{"compound": "CdSO4·H2O", "space_group": "P21/c", "system": "F_O, site 4e at 0.28 0.1 0.23", "method": "HSE06", "(+/−) level relative to the valence band maximum [eV]": 4.01, "(+/−) level's depth below the conduction band minimum [eV]": 1.61}
{"compound": "La2 O6 Rh1 Y1", "space_group": "P21/c", "system": "F_O, site 4e at 0.15 0.04 0.26", "method": "r2SCAN with HSE06 band edges", "(+/0) level relative to the valence band maximum [eV]": 2.18, "(+/0) level's depth below the conduction band minimum [eV]": 1.45, "(0/−) level relative to the valence band maximum [eV]": 2.96, "(0/−) level's depth below the conduction band minimum [eV]": 0.67}
{"compound": "Al1 P3 Sr3", "space_group": "Cmce", "system": "Al_i", "method": "DD-RSH-CAM", "remark": "further charges may be stable", "(3+/+) level relative to the valence band maximum [eV]": 1.41, "(3+/+) level's depth below the conduction band minimum [eV]": 0.60}
{"compound": "KMgP3O9", "space_group": "P-6c2", "system": "O vacancy, site 12l at 0.07 0.41 0.12", "method": "HSE06", "remark": "further charges may be stable", "(2+/+) level relative to the valence band maximum [eV]": 1.50, "(2+/+) level's depth below the conduction band minimum [eV]": 5.51, "(+/0) level relative to the valence band maximum [eV]": 1.62, "(+/0) level's depth below the conduction band minimum [eV]": 5.40}
{"compound": "α-quartz silicon(IV) oxide", "space_group": "P3221", "system": "H_i–V_O", "method": "r²SCAN", "remark": "v_O–H_i(+3) is lower with its parts further apart; v_O–H_i(+3) may not be converged", "(3+/+) level relative to the valence band maximum [eV]": 0.31}
{"compound": "Bi3 In1 Mo2 O12", "space_group": "C2/c", "system": "H_i", "method": "r2SCAN with HSE06 band edges", "(+/0) level relative to the valence band maximum [eV]": 3.00, "(+/0) level's depth below the conduction band minimum [eV]": 0.96}
{"compound": "Cd3 Mg2 Se5", "space_group": "I-4m2", "system": "Tb_Cd, site 4e at 0 0 0.2", "method": "r2SCAN+rVV10 with HSE06 band edges", "remark": "4f levels left out", "(+/0) level relative to the valence band maximum [eV]": 2.22, "(+/0) level's depth below the conduction band minimum [eV]": 0.03}
{"compound": "wurtzite gallium mononitride", "space_group": "P63mc", "system": "H_i–F_i", "method": "HSE06", "remark": "F_i–H_i(+2) can rearrange into a lower defect; F_i–H_i can rearrange into a lower defect", "(2+/+) level relative to the valence band maximum [eV]": 0.03, "(2+/+) level's depth below the conduction band minimum [eV]": 3.17}
{"compound": "Ag2HgGeTe2S2", "space_group": "C2", "system": "Te vacancy", "method": "r2SCAN+rVV10 with HSE06 band edges", "(2+/0) level relative to the valence band maximum [eV]": 0.28, "(2+/0) level's depth below the conduction band minimum [eV]": 0.58}
{"compound": "tetragonal diarsenic pentoxide", "system": "N_O, site 8b at 0.02 0.76 0.67", "method": "HSE06", "(3+/2+) level relative to the valence band maximum [eV]": 1.55, "(3+/2+) level's depth below the conduction band minimum [eV]": 2.14, "(0/−) level relative to the valence band maximum [eV]": 2.29, "(0/−) level's depth below the conduction band minimum [eV]": 1.39}
{"compound": "orthorhombic antiperovskite Sr3SiO", "system": "F_O", "method": "r2SCAN+rVV10 with HSE06 band edges", "(+/0) level relative to the valence band maximum [eV]": 0.70, "(+/0) level's depth below the conduction band minimum [eV]": 0.01}
{"compound": "Al4 Ba1 S7", "space_group": "Pmn21", "system": "Si_Al, site 4b at 0.12 0.67 0.4", "method": "HSE06", "(+/−) level relative to the valence band maximum [eV]": 3.16, "(+/−) level's depth below the conduction band minimum [eV]": 0.99}
{"compound": "trigonal tellurium", "space_group": "P3121", "system": "H_i", "method": "r2SCAN+rVV10 with HSE06 band edges", "remark": "further charges may be stable", "(+/−) level relative to the valence band maximum [eV]": 0.47, "(+/−) level's depth below the conduction band minimum [eV]": 0.13}
{"compound": "β-Li3PO4", "space_group": "Pmn21", "system": "C on O's site, site 4b at 0.21 0.69 0.4", "method": "HSE06", "(4+/3+) level relative to the valence band maximum [eV]": 0.92, "(4+/3+) level's depth below the conduction band minimum [eV]": 7.09, "(+/0) level relative to the valence band maximum [eV]": 2.39, "(+/0) level's depth below the conduction band minimum [eV]": 5.62, "(0/−) level relative to the valence band maximum [eV]": 4.88, "(0/−) level's depth below the conduction band minimum [eV]": 3.13}
{"compound": "Ba3CdTa2O9 (barium cadmium tantalate)", "space_group": "P-3m1", "system": "Ta_Cd", "method": "HSE06", "remark": "further charges may be stable", "(3+/2+) level relative to the valence band maximum [eV]": 4.58, "(3+/2+) level's depth below the conduction band minimum [eV]": 0.51, "(2+/0) level relative to the valence band maximum [eV]": 4.65, "(2+/0) level's depth below the conduction band minimum [eV]": 0.44}
{"compound": "a-O0.6Ga0.4", "system": "Pt_Ga, mean over sites", "method": "HSE06", "remark": "this method failed its lab check; a learned potential made the glass", "(+/0) level relative to the valence band maximum [eV]": 2.21, "(+/0) level's depth below the conduction band minimum [eV]": 1.54, "(0/−) level relative to the valence band maximum [eV]": 2.58, "(0/−) level's depth below the conduction band minimum [eV]": 1.17, "(+/−) level relative to the valence band maximum [eV]": 2.39, "(+/−) level's depth below the conduction band minimum [eV]": 1.35}